{"formula": "Cd₂Sn₂As₂BiSb", "sg": "C2, No. 5", "case": "at 2 GPa", "xc": "r2SCAN meta-GGA", "largest Sn–ligand distance in the first coordination shell [Å]": 2.851, "volume change [%]": -4.108}